Simulation summary

| compound | symmetry | case | method | result |
|---|---|---|---|---|
| SrMg5Te6 | C2/m | - | HSE | lowest zone-center optical phonon frequency (negative if imaginary) 50.44 cm⁻¹ |
| InCrTeO6 | P-31c | at 300 K | r2SCAN+U | frequency below which phonons contribute 50% of κL in 100 nm grains 101 cm⁻¹; frequency below which phonons contribute 90% of κL in 100 nm grains 254 cm⁻¹ |
| BaYCuSe3 | Cmcm | - | r2SCAN+rVV10 | E_hull 0.0 meV atom⁻¹; E_coh 4.99 eV per atom; density 5.73 g cm⁻³ |
| Sr2Au2Bi | Immm | - | r2SCAN+rVV10 | ε″ (interband, 3 eV) 9.1; ε″ (interband, 5 eV) 5.2 |